Q: What does r2SCAN give for Rb2Mo(O2)4 (P21/c)?
A: The magnetization M is 0.00 μB/atom.

Q: What does r2SCAN give for ZnMn4O8 (R-3m)?
A: The magnetization M is 0.31 μB/atom.

Q: What does r²SCAN+rVV10 give for RaGdAuSe3 (Cmcm)?
A: The magnetization M is 0.00 μB/atom.

Q: What does HSEsol give for Fr2AgBiBr6 (Fm-3m)?
A: The magnetization M is 0.00 μB/atom.

Task: estimate the r2SCAN result for Cu₃Ni₆Ru₄Co₂ (C2/m).
Answer: magnetization M 0.47 μB/atom

Task: estimate the r2SCAN result for AlGaZnO₄ (P4₁22).
Answer: magnetization M 0.00 μB/atom

Q: What does r²SCAN+U give for K₂FeAs₂O₈ (P-3)?
A: The magnetization M is 0.00 μB/atom.

Task: estimate the r2SCAN result for HgKRb₂F₆ (P-1).
Answer: magnetization M 0.10 μB/atom

Task: estimate the r²SCAN+rVV10 result for MoSbS4 (P-1).
Answer: magnetization M 0.00 μB/atom

Task: estimate the PBEsol result for Pt2Co3Cu3 (R-3m) (2 + 2 superlattice).
Answer: magnetization M 0.71 μB/atom

Task: estimate the r²SCAN+rVV10 result for Sc₂ZnS₄ thiospinel.
Answer: magnetization M 0.00 μB/atom

Task: estimate the HSE06 result for NiCo₅Fe₂ (I4/mmm).
Answer: magnetization M 2.10 μB/atom

Q: What does r2SCAN give for WSc₂ (I4/mmm)?
A: The magnetization M is 0.00 μB/atom.

Task: estimate the r2SCAN result for FeCaSi₂ (P2₁/m).
Answer: magnetization M 0.00 μB/atom

Q: What does r2SCAN give for AlMg (P4/mmm)?
A: The magnetization M is 0.00 μB/atom.

Task: estimate the r2SCAN result for Fe₇Ge₃S₁₃ (Cc).
Answer: magnetization M 0.17 μB/atom